Simulation summary

- CaZn<sub>2</sub> (Fd-3m): PBEsol, harmonic ratio of the lowest phonon gap's upper edge to its lower (1 if there is no gap) by PBEsol 1, zero-point energy by PBEsol 23.9 meV per atom, vibrational entropy at 298 K by PBEsol 116.1 J/(mol K), harmonic heat capacity at 298 K by PBEsol 72.3 J/(mol K); vs expt.: CaZn2 (Imma): standard entropy 101.7 J/(mol K) (298 K)
- Lu2MnPt2 (Immm): r²SCAN, harmonic ratio of the lowest phonon gap's upper edge to its lower (1 if there is no gap) by r2SCAN 1.13, zero-point energy by r2SCAN 21.3 meV per atom, vibrational entropy at 298 K by r2SCAN 212.5 J/(mol K)
- Be<sub>3</sub>ZnSe<sub>4</sub> (P-43m): PET-OMAD-S (machine-learned potential) mean linear thermal expansion coefficient at 300 K 7.121 10⁻⁶/K, mean Grüneisen parameter at 300 K 0.809, heat capacity at constant pressure at 300 K 168.08 J/(mol K), entropy at 298.15 K 202.32 J/(mol K)
- NaTm<sub>2</sub>AgTe<sub>4</sub> (C2/m), element: Ag: r²SCAN, harmonic ratio of the lowest phonon gap's upper edge to its lower (1 if there is no gap) by r2SCAN 1, zero-point energy by r2SCAN 17.0 meV per atom, vibrational entropy at 298 K by r2SCAN 396.0 J/(mol K), mean frequency of Ag's vibrations by r2SCAN 30 cm⁻¹, mean force constant of Ag by r2SCAN 8 N/m
- YSeF (P4<sub>2</sub>/mmc): r²SCAN, quasi-harmonic to first order, at constant pressure heat capacity at constant pressure at 300 K by r2SCAN 69.6 J/(mol K)
- SrGaSiH (P3m1): PBEsol lowest optical phonon at the zone centre (negative if imaginary) 130.8 cm⁻¹, mean linear thermal expansion coefficient at 300 K 13.44 10⁻⁶/K, thermal expansion coefficient across the c axis at 300 K 8.728 10⁻⁶/K, thermal expansion coefficient along the c axis at 300 K 22.85 10⁻⁶/K, mean Grüneisen parameter at 300 K 1.188, heat capacity at constant pressure at 300 K 76.00 J/(mol K)
- SrRh<sub>2</sub>Ge<sub>2</sub> (I4/mmm), element: Ge: PBEsol, harmonic, at constant volume harmonic heat capacity at 298 K by PBEsol 117.5 J/(mol K)
- ordered Ta<sub>0.5</sub>Nb<sub>0.5</sub> (Pm-3m): PBEsol mean linear thermal expansion coefficient at 300 K 6.979 10⁻⁶/K, mean Grüneisen parameter at 300 K 1.737, heat capacity at constant pressure at 300 K 25.23 J/(mol K), entropy at 298.15 K 38.35 J/(mol K)